First-principles data

orthorhombic CoLa2O4
functional: HSE06
maximum absolute local magnetic moment on Co (atomic-sphere integration): 2.51 μB
measured: ordered moment 2.9 μB (for Co)